Calculated properties

crystal; space group; case; functional; remark; result
GeNiO6Y2; P2_1/c, No. 14; temperature: 300; Boltzmann equation in r²SCAN+U; without scattering by spins; "average κ_lat (r2SCAN+U, 300 K) 7.22 W/mK; minimum over directions of the lattice thermal conductivity κ_l at 300 K from Boltzmann transport using r2SCAN with a Hubbard U correction 6.92 W/mK; lattice thermal conductivity anisotropy κ_max/κ_min at 300 K (r2SCAN+U, BTE) 1.09"
LaVO4; P21/c; temperature: 300; Boltzmann equation in r²SCAN+U; -; "average κ_lat (r2SCAN+U, 300 K) 2.20 W/mK; minimum over directions of the lattice thermal conductivity κ_l at 300 K from Boltzmann transport using r2SCAN with a Hubbard U correction 1.93 W/mK; lattice thermal conductivity anisotropy κ_max/κ_min at 300 K (r2SCAN+U, BTE) 1.32; average frequency-normalised phonon broadening at 300 K at the r2SCAN+U level 3.1 %; κ_C/(κ_P + κ_C) at T = 300 K (r2SCAN+U phonon BTE) 19.46 %"